DFT results

We ran DFT (LDA) on monoclinic BeZnCdTe3 [Cc, No. 9] and found that its unit cell volume (Z = 4) is 643.5 Å³.

When YNi2 [I4/mmm] is calculated with DFT-PBE, the unit cell volume (12 atoms) is 202.2 Å³.

When cubic MnSn15Te16 [Im-3m, No. 229] is calculated with r2SCAN+rVV10, the unit cell volume is 1999 Å³ and the number of atoms in the cell is 64.

When MgCr2ZrTe5 [P63mc] is calculated with r2SCAN+rVV10, the unit cell volume (Z = 2) is 467.1 Å³.

We ran rev-vdW-DF2 on MgZnSn2H6 [Amm2] and found that its unit cell volume is 361.1 Å³ and its number of formula units Z is 2.

We ran DFT (LDA) on cubic TaIrSi [F-43m, No. 216] and found that its unit cell volume is 203.0 Å³ and its number of atoms in the cell is 12.

We ran MACE-MPA-0 (machine-learned potential) on cubic Ba2LaCoO6 [Fm-3m, No. 225] and found that its unit cell volume (Z = 4) is 601.3 Å³.

We ran LDA+U on tetragonal HfTi3O8 [P-4m2, No. 115] and found that its unit cell volume is 117.1 Å³ and its number of atoms in the cell is 12.

When GaAl4PSb4 [R3m] is calculated with DFT-PBEsol, the unit cell volume (hexagonal axes, 30 atoms) is 815.3 Å³.

When cubic Zr3Rh [Pm-3n, No. 223] is calculated with DFT (r2SCAN), the unit cell volume is 159.3 Å³ and the number of formula units Z is 2.

When orthorhombic TiVO4 [Pmn2_1, No. 31] is calculated with DFT (r2SCAN), the unit cell volume (12 atoms) is 131.6 Å³.

We ran DFT (r2SCAN) on D03 Mn3Si and found that its unit cell volume (16 atoms) is 179.8 Å³ and its volume per atom is 11.24 Å³.

When tetragonal VMnZn [I4mm, No. 107] is calculated with MACE-MPA-0 (machine-learned potential), the unit cell volume (6 atoms) is 77.91 Å³.

When tetragonal In4PAs2Sb [P-4m2, No. 115] is calculated with TM, the unit cell volume is 231.1 Å³ and the number of atoms in the cell is 8.

We ran revTPSS on Ta2WB2 [P4/mbm] and found that its unit cell volume is 120.7 Å³, its number of atoms in the cell is 10 and its volume per atom is 12.07 Å³.

We ran DFT-PBEsol on rhombohedral Hg2SSe [R3m, No. 160] (remark: doubtful) and found that its unit cell volume (hexagonal axes, 12 atoms) is 326.8 Å³ and its volume per atom is 27.23 Å³.

When tetragonal LaNb2Ru3 [P4/mmm, No. 123] is calculated with r2SCAN+SOC, the unit cell volume is 107.9 Å³ and the number of formula units Z is 1.

When cubic Sn3PbTe4 [Pm-3m, No. 221] is calculated with SG4, the unit cell volume (Z = 1) is 249.2 Å³ and the volume per atom is 31.15 Å³.

When KSm2Hg2Tl [P4/mmm] is calculated with DFT (r2SCAN), the unit cell volume (Z = 1) is 179.6 Å³.

When CaSn4Te5 [R-3m] is calculated with r2SCAN+rVV10, the unit cell volume (hexagonal axes, 30 atoms) is 960.6 Å³.

We ran DFT-PBEsol on cubic BaTaO3 [Pm-3m, No. 221] and found that its unit cell volume (Z = 1) is 67.42 Å³.

When trigonal SnGe3 [P-3m1, No. 164] is calculated with PET-OMAD-S (machine-learned potential), the unit cell volume is 205.2 Å³ and the number of atoms in the cell is 8.

We ran hybrid DFT (HSE06) on Nb3W3Mo3Mn2Fe [Imm2] (remark: doubtful) and found that its unit cell volume (24 atoms) is 377.2 Å³.

When orthorhombic ZrSnS4 [Cmmm, No. 65] is calculated with PET-OMat-S (machine-learned potential), the unit cell volume (12 atoms) is 284.2 Å³.

When trigonal CuSbCl2I2 [P3m1, No. 156] is calculated with PBE+D3+U, the unit cell volume is 172.9 Å³, the number of atoms in the cell is 6 and the volume per atom is 28.82 Å³.

We ran DFT-PBEsol on orthorhombic Cs2LiVO4 [Cmc2_1, No. 36] and found that its unit cell volume (Z = 4) is 591.6 Å³ and its volume per atom is 18.49 Å³.

We ran EAM (force field) on monoclinic Fe2Co5NiPd4 [Cm, No. 8] and found that its unit cell volume (24 atoms) is 302.7 Å³.

We ran rev-vdW-DF2 on orthorhombic SnO [Cmc2_1, No. 36] and found that its unit cell volume is 287.5 Å³ and its number of atoms in the cell is 16.

We ran MACE-MPA-0 (machine-learned potential) on trigonal Cs6OSe2 [P-3m1, No. 164] and found that its unit cell volume (9 atoms) is 355.1 Å³ and its volume per atom is 39.46 Å³.

When monoclinic KBaB5O9 [P2_1/c, No. 14] is calculated with DFT (r2SCAN), the unit cell volume (64 atoms) is 804.5 Å³ and the volume per atom is 12.57 Å³.

We ran EAM (force field) on tetragonal Pt5Cu4 [I4/mmm, No. 139] and found that its unit cell volume (Z = 2) is 235.2 Å³.

When tetragonal BaCo2P2 [I4/mmm, No. 139] is calculated with DFT-PBEsol, the unit cell volume is 173.0 Å³ and the number of atoms in the cell is 10.